DFT results

| Crystal | Symmetry | Functional | Result |
|---|---|---|---|
| Cu2 Hg1 S1 Se3 Si1 | Cm | r2SCAN meta-GGA | volume of the unit cell 346.4 Å³; number of formula units Z 2; volume per atom 21.65 Å³ |
| LaMnGeF | P4/nmm | r2SCAN+rVV10 | unit-cell volume (8 atoms) 147.8 Å³ |
| C$_{16}$H$_{22}$N$_{2}$O$_{20}$P$_{4}$Zn$_{3}$ | P$\bar{1}$ | r2SCAN+rVV10 | unit-cell volume (67 atoms) 645.9 Å³ |
| Ca3 Cu1 N2 O1 | P4/mmm | DFT (PBEsol) | unit cell volume 101.8 Å³; number of atoms in the cell 7 |
| Lu1 O6 Y3 | R3 | SevenNet-0 (machine-learned potential) | unit cell volume (hexagonal axes) 438.4 Å³; number of formula units Z 3; volume per atom 14.61 Å³ |
| Ca3 Ga1 Zn2 | P4/mmm | r2SCAN meta-GGA | volume of the unit cell (Z = 1) 146.1 Å³; volume per atom 24.35 Å³ |
| KZn2I5 | C2 | SevenNet-l3i5 (machine-learned potential) | cell volume V (16 atoms) 713.7 Å³; volume per atom 44.61 Å³ |
| Ni1 Pd1 Zn10 | C2/m | DFT-LDA | volume of the unit cell 300.4 Å³; number of atoms in the cell 24; volume per atom 12.52 Å³ |
| Mo1 N1 Ta1 | P4/nmm | r2SCAN meta-GGA | volume of the conventional unit cell 74.32 Å³; number of atoms in the cell 6; volume per atom 12.39 Å³ |
| Se10 Ta3 V1 | Pm | HSE06+D3 | unit-cell volume (14 atoms) 452.2 Å³ |
| Co1 Hf2 N1 | Cmcm | r2SCAN+rVV10 | cell volume V (Z = 4) 218.5 Å³ |
| Mg1 Ni1 Pt1 Zn1 | I$\bar{4}$m2 | DFT (PBEsol) | unit-cell volume (Z = 2) 108.4 Å³ |
| Ga5AsSb4 | Cm | DFT (PBEsol) | volume of the unit cell (20 atoms) 546.2 Å³; volume per atom 27.31 Å³ |
| NiPdSi2 | Pmc21 | r2SCAN meta-GGA | cell volume V 106.6 Å³; number of atoms in the cell 8 |
| rock-salt PbTe | - | r2SCAN meta-GGA | cell volume V 279.8 Å³; number of formula units Z 4 |
| Er3Ni3Sb4 | I-43d | DFT (PBE) | unit cell volume 840.0 Å³; number of atoms in the cell 40; volume per atom 21.00 Å³ |